Calculated properties

When Cs4CuAuAs2 [C2/m] is calculated with DFT-r2SCAN, the density ρ is 5.439 g cm⁻³, the mean distance to the closest neighbouring atom is 3.011 Å, the length of lattice vector a is 7.792 Å, the unit-cell parameter b is 11.21 Å, the unit-cell parameter c is 6.588 Å and the cell angle beta (conventional cell) is 90.80 °.
When AuScO2 [R-3m] (at 600 K) is calculated with DFT-r2SCAN, the cubic-to-harmonic force ratio in percent at classical thermal displacements is 27, the four-phonon scattering as a percentage of all scattering of heat-carrying phonons is 20 and the off-diagonal contribution to lattice thermal conductivity in percent is 3.
We ran r2SCAN+SOC on electrons in the conduction band of Li4Ca3Si2N6 [C2/m] and found that its highest power factor normalised by the relaxation time at 300 K is 6.1 ×10¹⁰ W/(m K² s), its highest power factor normalised by the relaxation time at 600 K is 16 ×10¹⁰ W/(m K² s) and its highest power factor normalised by the relaxation time at 900 K is 26 ×10¹⁰ W/(m K² s).
We ran r2SCAN+rVV10 on Pm-3n W(110) on P21/c As2Se3(010) and found that its shortest interatomic distance across the interface is 2.47 Å and its interfacial dipole shift is 0.21 eV.
When KCuTiSe2S [Cmcm] is calculated with DFT-HSE06, the theoretical smallest valence-to-conduction band separation at the same k-point is 0.38 eV and the bandgap calculated with spin–orbit coupling (SOC) is 0.36 eV.
When RbCuO [I4/mmm] (at 300 K) is calculated with DFT-r2SCAN, the κ_L along a is 1.9 W/(m·K), the κ_lat (b axis) is 1.9 W/(m·K) and the lattice thermal conductivity κ_l in the c direction is 2.0 W/(m·K).
We ran DFT-r2SCAN on Sc3GaB4 [Pmmm] and found that its mean Bader charge on scandium atoms is 1.53 e, its mean Bader charge on gallium atoms is -0.91 e and its mean Bader charge on boron atoms is -0.92 e.
When Sc2TaC2N [P-3m1] is calculated with r2SCAN, with independent particles, the 248 nm k value of the film is 1.73 and the thin-film refractive index (n) at λ = 248 nm is 2.81.
When BC2V6 [R-3] (-0.5% equibiaxial strain in (0001)) is calculated with PBEsol+DMFT, the maximum PM-phase persistent d-shell moment is 0.136 μB, the largest instantaneous d-electron local moment is 1.771 μB and the quasiparticle mass enhancement 1/Z is 1.183.
We ran DFT-r2SCAN on C15 YAl2 and found that its L* (CIELAB colour) is 84, its color coordinate a* is -3, its CIELAB b* is 7 and its CIELAB chroma C* is 7.
When amorphous 54Ta2O5-35Lu2O3-11Al2O3 (mol%) is calculated with r2SCAN+rVV10 (remark: a learned potential made the glass; this method failed its lab check; its conductivities tend to be low), the thermal conductivity (Allen-Feldman, 100 K) is 0.365 W/(m·K), the thermal conductivity (Allen-Feldman, 150 K) is 0.494 W/(m·K), the thermal conductivity (Allen-Feldman, 200 K) is 0.590 W/(m·K), the thermal conductivity (Allen-Feldman, 250 K) is 0.661 W/(m·K), the thermal conductivity (Allen-Feldman, 400 K) is 0.780 W/(m·K) and the thermal conductivity (Allen-Feldman, 500 K) is 0.818 W/(m·K).
When electrons in the conduction band of X2-Y2SiO5 [C2/c] is calculated with r2SCAN+SOC, the highest power factor normalised by the relaxation time at 300 K is 3.1 ×10¹⁰ W/(m K² s), the highest power factor normalised by the relaxation time at 600 K is 7.1 ×10¹⁰ W/(m K² s) and the highest power factor normalised by the relaxation time at 900 K is 11 ×10¹⁰ W/(m K² s).
When Ti2Fe2Co2InAl [P-4m2] is calculated with DFT-r2SCAN, the zz component of the In electric-field-gradient tensor in its principal axis system is 1.87 ×10²¹ V/m², the quadrupole asymmetry parameter for indium is 0.00, the magnitude of the In quadrupole coupling constant is 34.9 MHz, the maximum indium nuclear quadrupole resonance (NQR) frequency is 5.82 MHz, the zz component of the Al electric-field-gradient tensor in its principal axis system is 0.20 ×10²¹ V/m² and the quadrupole asymmetry parameter for aluminum is 0.00.
When Pd3TeSe5 [R3] is calculated with r2SCAN+D3(BJ), the density of electronic states g(E) within roughly 0.2 eV on either side of the Fermi level is 0.401 states/eV per atom.
We ran DFT-HSE06 on the (101) surface of NH4NaSO4·2H2O [P212121] (ending in H (out of H5NaO2) over H (out of HO), N, H, H2O, O (out of HO), H4NaO2 (out of H5NaO2) and O, from the bulk band edges) and found that its surface ionization potential (IP) is 7.18 eV.
We ran DFT-r2SCAN on NaLa(NH2)4 [Cc] and found that its zz component of the Na electric-field-gradient tensor in its principal axis system is 0.93 ×10²¹ V/m², its quadrupole asymmetry parameter for sodium is 0.76, its magnitude of the Na quadrupole coupling constant is 2.34 MHz, its maximum sodium nuclear quadrupole resonance (NQR) frequency is 1.28 MHz, its zz component of the La electric-field-gradient tensor in its principal axis system is -3.18 ×10²¹ V/m² and its quadrupole asymmetry parameter for lanthanum is 0.65.
We ran r2SCAN+rVV10 on PbTe(110) (Fm-3m) deposited on Ca3AsN(100) (Pnma) and found that its work of separation is 1.08 J m-2 and its shortest interatomic distance across the interface is 2.92 Å.
When NiPd5Te [P4/mmm] is calculated with DFT-r2SCAN, the first-neighbor distance r(Pd–Te) is 2.68 Å, the first-neighbor distance r(Ni–Pd) is 2.73 Å and the shortest Pd–Pd distance is 2.73 Å.
We ran r2SCAN+rVV10 on Ag(100) (Fm-3m) deposited on HfZrO4(110) (P-1) [baddeleyite (110)], fit 2 and found that its shortest interatomic distance across the interface is 2.39 Å and its interfacial dipole shift is 0.717 eV.
We ran DFT-r2SCAN on La3Zn4In4 [Immm] and found that its ⟨V_Bader⟩(La) is 25.0 Å3, its ⟨V_Bader⟩(Zn) is 21.8 Å3 and its ⟨V_Bader⟩(In) is 26.3 Å3.
When γ-MoC is calculated with DFT-r2SCAN, the density ρ is 8.66 g cm⁻³, the decomposition energy (negative if stable) is -58 meV per atom, the cohesive energy per atom is 6.77 eV/atom and the density of states at the Fermi energy is 0.19 per eV per atom. Experimentally, it has a density of 8.65 g/cm³ (γ, hexagonal).
We ran PET-MAD-S 1.6 (machine-learned potential) on a neutral Ir-site vacancy (VIr) (site 3 of 4) in ZrTa3Ir4Si4 [Pm] (supercell size: 24 atoms, reference: pure elements) and found that its E_f is 2.87 eV.
We ran DFT-r2SCAN on CsInP2O7 [P21/c] and found that its maximum phonon frequency is 1253 cm^-1, its highest Γ-point LO phonon wavenumber is 1253 cm^-1, its mean phonon frequency is 463 cm^-1, its first-moment Debye temperature is 887 K, its maximum phonon gap is 151 cm^-1 and its energy of zero-point lattice vibrations is 86.0 meV per atom.
We ran DFT-r2SCAN on La2Ni2Sn2SiGe [Amm2] (SL with (m, n) = (1, 1)) and found that its density ρ is 7.191 g cm⁻³, its mean distance to the closest neighbouring atom is 2.627 Å, its length of lattice vector a is 4.390 Å, its unit-cell parameter b is 4.357 Å, its unit-cell parameter c is 17.71 Å and its average distance from Si to its 4 nearest neighbors is 2.406 Å.
We ran DFT-r2SCAN on Y3B [P6_322] and found that its volume per atom is 27.3 A^3/atom.
When Ni2B [Fddd] is calculated with DFT-r2SCAN, the mean Bader charge on nickel atoms is 0.11 e and the mean Bader charge on boron atoms is -0.22 e.
When amorphous H6.2N49.5Si44.3 (ρ = 2.8 g/cm³) is calculated with r2SCAN+rVV10 (remark: a learned potential made the glass), the pressure P is -3.4 GPa.
When Ir4CuAuZn6 [C2/m] is calculated with DFT-PBEsol (remark: doubtful: it relaxed to a cell whose proportions differ from the given one's by over 8%), the density of electronic states g(E) within roughly 0.4 eV on either side of the Fermi level is 0.251 states/eV per atom, the VRH shear modulus G is 76.78 GPa, the Young's modulus E in the Hill approximation is 204.3 GPa, the highest Γ-point phonon frequency of the simulation cell is 251.9 cm^-1, the E_mix (ref. Ir2AuZn3 and Ir2CuZn3, both Cmmm) is 3.679 meV per atom and the Poisson's ratio from the Hill-averaged bulk and shear moduli is 0.331.
When La2AgC [R-3m] is calculated with DFT-HSE06, the theoretical energy gap is 0.00 eV.
We ran r2SCAN+rVV10 with HSE06 band edges on a Ba(110)/wurtzite-type AlN(11−20) stack and found that its barrier height Φ_Bn is 2.30 eV.
When Hf8Al [I4/mmm] is calculated with DFT-r2SCAN, the number of electrons outside the atoms per formula unit is 0.08.
When Y2In2Se5S [Cm] (uniaxially strained by -1.5% along [001]) is calculated with r2SCAN+D3(BJ)-ATM, the energy difference ΔE with respect to the unstrained lattice is 1.186 meV per atom and the uniaxial stress σ (positive in tension) is -0.882 GPa.